| formula | space group | theory | remark | result |
|---|---|---|---|---|
| ordered Sc0.5Al0.5N | P3m1, no. 156 | PET-OMAD-S (machine-learned potential) | - | unit cell volume (8 atoms) 97.93 Å³ |
| Fe2Mn | I4/mmm, no. 139 | LAK | doubtful: it relaxed to a cell whose proportions differ from the given one's by over 8% | unit cell volume 83.36 Å³; number of formula units Z 2 |
| MgSSeTe2Zn3 | Cm, no. 8 | r²SCAN | - | unit cell volume (16 atoms) 409.6 Å³ |
| Ag6SbAsO8 | P23 | LAK | - | unit cell volume (Z = 1) 253.6 Å³ |
| AlBi2O6Ti | P4/mmm, no. 123 | r²SCAN | - | unit cell volume (10 atoms) 114.9 Å³; volume per atom 11.49 Å³ |
| CaO6P2Ti | P21, no. 4 | r²SCAN+U | - | unit cell volume 1035 Å³; number of formula units Z 8 |
| B2 TiZn | - | PET-MAD-S 1.6 (machine-learned potential) | - | unit cell volume 30.63 Å³; number of formula units Z 1 |
| Cl5CuNa4 | P3m1, no. 156 | r²SCAN | - | unit cell volume 215.8 Å³; number of atoms in the cell 10 |
| Ti2NbSe3Te3 | P3m1 | r²SCAN+rVV10 | - | unit cell volume 221.3 Å³; number of formula units Z 1; volume per atom 24.59 Å³ |
| PbAg2SiSTe3 | Cm | HSE | - | unit cell volume 480.5 Å³; number of atoms in the cell 16 |
| MgPbSeTe | Pmn21, no. 31 | PET-OMat-S (machine-learned potential) | - | unit cell volume (Z = 2) 255.6 Å³; volume per atom 31.95 Å³ |
| ClI | P21/c, no. 14 | revPBE+D3 | - | unit cell volume 529.6 Å³; number of atoms in the cell 16 |
| ClKO2 | Cmcm, no. 63 | DFT-LDA | - | unit cell volume (16 atoms) 247.9 Å³ |
| Fe2OsRuSn2Zr2 | P-42m, no. 111 | GGA-PBEsol | - | unit cell volume (16 atoms) 250.2 Å³ |
| B2U | P6/mmm, no. 191 | r²SCAN | - | unit cell volume (Z = 1) 33.42 Å³; volume per atom 11.14 Å³ |
| La2Mo2N5 | P4/mmm, no. 123 | r²SCAN | - | unit cell volume 122.1 Å³; number of atoms in the cell 9 |
| CsF6KSn | P3m1, no. 156 | GGA-PBEsol | - | unit cell volume 158.0 Å³; number of atoms in the cell 9; volume per atom 17.55 Å³ |
| Ge2O5Sc2 | P-3m1, no. 164 | DFT-LDA | - | unit cell volume 111.4 Å³; number of atoms in the cell 9; volume per atom 12.37 Å³ |
| O8Sr3Ti2Y | P4mm, no. 99 | r²SCAN | - | unit cell volume (Z = 1) 186.8 Å³ |
| KPRb2 | Cmcm, no. 63 | HSE | - | unit cell volume 618.3 Å³; number of formula units Z 4 |
| AuCs2CuTe2 | C2/m, no. 12 | mBEEF | - | unit cell volume (Z = 2) 541.0 Å³ |
| β′-MoO3 | - | HISS | doubtful | unit cell volume 440.6 Å³; number of formula units Z 8 |
| MoCrNi | Imma | r²SCAN | - | unit cell volume (12 atoms) 148.5 Å³ |
| FeO | Fm-3m, no. 225 | SevenNet-0 (machine-learned potential) | - | unit cell volume (8 atoms) 84.19 Å³ |
| CoInSn2Te | P4/mmm, no. 123 | r²SCAN+rVV10 | - | unit cell volume 121.2 Å³; number of atoms in the cell 5 |
| Al3N5SiZn | Cm, no. 8 | r²SCAN | - | unit cell volume (20 atoms) 207.6 Å³ |
| NiSnZr half-Heusler | - | vdW-DF-cx | - | unit cell volume (12 atoms) 224.8 Å³ |
| HgF | I4/mmm | HSE06+D3 | - | unit cell volume 153.6 Å³; number of atoms in the cell 8 |
| AgCu2Ni | P4/mmm, no. 123 | PET-OMat-S (machine-learned potential) | - | unit cell volume 51.86 Å³; number of atoms in the cell 4 |
| BiF6K | P42/mcm, no. 132 | r²SCAN+rVV10 | - | unit cell volume 270.4 Å³; number of formula units Z 2 |
| ClH2LuS2 | P21/m, no. 11 | BEEF-vdW | - | unit cell volume (Z = 2) 229.5 Å³ |
| Ti4C3N | Pm-3m | PET-OMAD-S (machine-learned potential) | - | unit cell volume 77.72 Å³; number of formula units Z 1; volume per atom 9.715 Å³ |